Q: What does Boltzmann equation in r²SCAN give for ordered Cu2Cd0.5Zn0.5O4 [I-4] (temperature: 300)?
A: The mean lattice thermal conductivity at 300 K by the Boltzmann equation in r2SCAN is 2.93 W/(m K), the lattice thermal conductivity in its worst direction at 300 K by the Boltzmann equation in r2SCAN is 2.63 W/(m K), the ratio of the best direction's lattice thermal conductivity to the worst's at 300 K by the Boltzmann equation in r2SCAN is 1.34, the mean width of the phonons, as a share of their frequency, at 300 K by the Boltzmann equation in r2SCAN is 3.36 % and the share of the lattice thermal conductivity that is tunnelling between modes at 300 K by the Boltzmann equation in r2SCAN is 15.79 %.

Q: What does Boltzmann equation in r²SCAN give for Y2Si7O2 [R-3m] (temperature: 300)?
A: The mean lattice thermal conductivity at 300 K by the Boltzmann equation in r2SCAN is 15.12 W/(m K), the lattice thermal conductivity in r2SCAN at 300 K in the worst direction is 4.87 W/(m K), the ratio of the lattice thermal conductivity in r2SCAN at 300 K in the best direction to that in the worst is 4.2, the mean width of the phonons, as a share of their frequency, in r2SCAN at 300 K is 0.9 % and the share of the lattice thermal conductivity that is tunnelling between modes at 300 K by the Boltzmann equation in r2SCAN is 2.31 %.